According to r²SCAN+U, BaYFe$_{4}$O$_{7}$ (C2) has an energy above hull of 48 meV/atom and a density of 5.21 g/cm³.

At the r²SCAN with spin–orbit coupling level, V$_{12}$AlSn$_{3}$ (Pmmm) shows a magnetic anisotropy constant of 0.052 MJ/m³ and a magnetic anisotropy energy of 0.0066 meV per magnetic atom.